Q: What does r2SCAN+DMFT at 600 K, paramagnetic give for Mo2O3 [Pbca] (double counting: following, bands: r2scan, kelvin: 600)?
A: The PM-phase electronic gap within DMFT is 0.0 eV, the largest PM-state long-lived site magnetic moment along one axis calculated with DMFT is 2.51 Bohr magnetons and the highest DMFT-calculated instantaneous local moment along the quantization axis is 2.74 Bohr magnetons.